Computed values

crystal, space group, case, method, result, experiment
MgSiO₃ (magnesium metasilicate), C2/m, "(100) surface, 10.3 Å film", PBEsol, mean distance to the nearest neighbour 1.773 Å; distance between the film's outermost nuclei 9.224 Å; shortest distance between two atoms 1.623 Å, -
LaGeSi, P6₃/mmc, -, PET-OMAD-S (machine-learned potential), lowest optical phonon at the zone centre (negative if imaginary) 72.13 cm⁻¹, -
SrSiF₆ (strontium hexafluorosilicate), R-3m, -, "PET-OMAD, quasi-harmonic to first order (on a structure that the potential relaxed and DFT didn't)", mean linear thermal expansion at 300 K by a learned potential 26.0 10⁻⁶/K; thermal expansion along a at 300 K by a learned potential 23.9 10⁻⁶/K; thermal expansion along b at 300 K by a learned potential 23.9 10⁻⁶/K; thermal expansion along c at 300 K by a learned potential 30.3 10⁻⁶/K, -
Zr₂BTe, P6₃/mmc, -, r2SCAN+rVV10, magnetic moment 0.00 μB per atom, -
La₃Sn, Pm-3m, -, PBEsol, logarithmic mean energy of the phonons that couple 8.0 meV; London penetration depth without defects 69 nm; coherence length without defects 26 nm; spread of the superconducting gap over the Fermi surface 16 %; product of λ and the phonons' mean square energy 96 meV², -
B3 beryllium telluride, -, at 1.5 GPa, GW (G0W0@PBE), computed smallest direct gap 4.695 eV, BeTe (F-43m) at ambient pressure: smallest direct gap = 4.1 eV (298 K)
Sc₂Ir₅B₃, P4/mbm, -, PBE, density 13.56 g/cm³; cohesive energy 7.12 eV/atom; states at Fermi level 0.10 per eV per atom, -
CaPbSb₂Br₄, P3m1, -, r2SCAN+rVV10, magnetic moment 0.00 μB per atom, -